First-principles data

- InCdMg6 in P-6m2: PET-OMat-S (machine-learned potential) V/N 22.3 Å³/atom
- InPdSc2 in Fm-3m: r²SCAN V/N 20.2 Å³/atom
- TiMoN2 in P-6m2: r²SCAN intrinsic resistivity at 300 K 94.6 μΩ·cm
- Al3PAs2 in I-4m2: GGA-PBEsol (remark: doubtful) electron band mass 0.32 m_e